DFT results

When BaTiF6 in Fm-3m is calculated with r²SCAN+U+rVV10, the minimum eigenvalue of the hole effective-mass tensor is 14.02 mₑ, the mh* along the heaviest direction is 14.02 mₑ, the splitting between the spin-up and spin-down valence band maxima is 0.00 eV and the VB1–VB2 splitting at the VBM is 0.00 eV.